Simulation summary

| Formula | Symmetry | Method | Remark | Magnetization M [μB per atom] |
|---|---|---|---|---|
| Al2Mo3Ti3 | No. 155 | r²SCAN+rVV10 | - | 0.07 |
| NaHF2 | R-3m | r²SCAN+rVV10 | - | 0.00 |
| ordered LuCd0.5Zn0.5 | No. 225 | r2SCAN | - | 0.00 |
| Rb6OSe2 | No. 147 | HSE06+D3 | - | 0.00 |
| Sn2AuP2 | No. 166 | r2SCAN | - | 0.00 |
| GaTeCl | No. 58 | rev-vdW-DF2 | - | 0.00 |
| Cs2Pb2O3 | I213 | r²SCAN+rVV10 | - | 0.00 |
| MgHPO3·H2O | Pmn21 | PBE | - | 0.00 |
| H3IO2 | No. 4 | r²SCAN+D4 | - | 0.00 |
| AlCuBr2Cl2 | No. 5 | r²SCAN+D4 | - | 0.00 |
| LaF | No. 225 | PBE | - | 0.00 |
| Th2O9P2 | No. 64 | r2SCAN | - | 0.00 |
| NiSi3P4 | C2 | PBE | - | 0.00 |
| ZrTiB2 | Amm2 | r2SCAN | the magnetic order is undecided | 0.06 |
| half-Heusler HfIrSb | F-43m | r²SCAN+D4 | - | 0.00 |
| MnCuF4 | No. 2 | r²SCAN+rVV10 | - | 0.00 |
| LiVO2F2 | P21/m | r²SCAN+U | - | 0.00 |
| ZnLiGe | No. 216 | r2SCAN | - | 0.00 |
| KMg2F5 | P-62m | r2SCAN | - | 0.00 |
| ordered Ba0.5Ca0.5F2 | No. 36 | r2SCAN | - | 0.00 |
| SrSbSeF | No. 129 | r²SCAN+rVV10 | - | 0.00 |
| AuAgCs3I5 | No. 9 | r²SCAN+rVV10 | - | 0.00 |
| NaC2O2 | No. 14 | r²SCAN+rVV10 | - | 0.00 |
| UIrCP | P4/nmm | r2SCAN | - | 0.00 |